r2SCAN+rVV10 predicts that GaAlS3 [Cc] has a crystallographic density Dx of 2.99 g/cm^3, an energy relative to competing phases of 15 meV atom⁻¹ and a cohesive energy of 4.23 eV atom⁻¹.